Simulation summary

hexagonal Sc2NiAl3 (P6_3/mmc) by r²SCAN => volume of the unit cell 199.3 Å³, number of formula units Z 2